Simulation summary

PET-OMat-S (machine-learned potential) gives wurtzite GaSb [P63mc] a unit-cell volume of 120.2 Å³ and a number of formula units Z of 2.
HSEsol predicts that CdInAlTe4 [I-4] has a volume of the conventional unit cell of 461.0 Å³ and a number of formula units Z of 2.
DFT-PBE gives zinc-blende aluminum monophosphide [F-43m] a cell volume of 167.0 Å³, a number of formula units Z of 4 and a volume per atom of 20.87 Å³.
DFT-r2SCAN predicts that KReO4 [I41/a] has a cell volume V (24 atoms) of 405.8 Å³ and a volume per atom of 16.91 Å³.
DFT-r2SCAN gives Hf2Ga3Al3 [Pmmm] a volume of the unit cell of 133.4 Å³ and a number of atoms in the cell of 8.
PET-OMat-S (machine-learned potential) predicts that NaCuGa2Te4 [I-42m] has a cell volume of 505.3 Å³ and a number of formula units Z of 2.
DFT-r2SCAN gives Cs3RbO4 [C2] a cell volume V of 403.7 Å³ and a number of atoms in the cell of 16.
vdW-DF-C09 gives Ni2Cu5 [C2/m] a unit cell volume (14 atoms) of 153.9 Å³ and a volume per atom of 10.99 Å³.
OFR2 predicts that ZrTiPt2Si2 [R3m] has a unit cell volume (hexagonal axes) of 319.1 Å³ and a number of formula units Z of 3.
r²SCAN+U predicts that Cs2Ni2As2O3(AsO4)2 [P3] has a cell volume of 327.0 Å³ and a number of atoms in the cell of 19.
DFT-r2SCAN predicts that AgAu5Zn4 [P4/mmm] has a cell volume V (Z = 1) of 159.8 Å³.
DFT-HSE06 predicts that Mg3SrO4 [Cmmm] has a unit cell volume (16 atoms) of 181.0 Å³.
PET-OMAD-S (machine-learned potential) predicts that BaCu2P4 [Fddd] has a cell volume V (Z = 8) of 1025 Å³ and a volume per atom of 18.30 Å³.
MACE-MPA-0 (machine-learned potential) gives Na2H8AsPO10 [Pm] a cell volume V of 236.6 Å³, a number of formula units Z of 1 and a volume per atom of 10.76 Å³.
PBE+D3 predicts that 8H-zinc monosulfide has a unit cell volume (Z = 8) of 313.8 Å³ and a volume per atom of 19.61 Å³.
SevenNet-l3i5 (machine-learned potential) gives Sr3Si2As4 [C2/c] a cell volume of 993.1 Å³ and a number of formula units Z of 4.
DFT-PBEsol gives Cr3Al [Fm-3m] (remark: doubtful) a cell volume (Z = 4) of 197.8 Å³ and a volume per atom of 12.36 Å³.
MACE-MPA-0 (machine-learned potential) gives Si5C2Ge3 [I-4m2] (remark: doubtful: it relaxed to a cell whose proportions differ from the given one's by over 8%) a cell volume of 325.6 Å³ and a number of atoms in the cell of 20.
r²SCAN+rVV10 gives Na3SnCl6 [R3] a unit cell volume (hexagonal axes, 30 atoms) of 756.0 Å³.
DFT (LDA) predicts that SnAs [P63/mmc] has a unit cell volume of 92.74 Å³, a number of formula units Z of 2 and a volume per atom of 23.19 Å³.
DFT-HSE06 gives hexacelsian (barium aluminum silicate) [P-3] a unit-cell volume of 190.8 Å³, a number of atoms in the cell of 13 and a volume per atom of 14.67 Å³.
DFT-PBEsol gives germanium a conventional cell volume of 187.9 Å³, a number of atoms in the cell of 8 and a volume per atom of 23.49 Å³.
DFT-r2SCAN predicts that Fe3Co3Rh2 [Amm2] has a volume of the conventional unit cell (Z = 2) of 197.6 Å³.
SevenNet-l3i5 (machine-learned potential) gives SrRuO3 [I4/mcm] a unit-cell volume of 251.3 Å³, a number of atoms in the cell of 20 and a volume per atom of 12.56 Å³.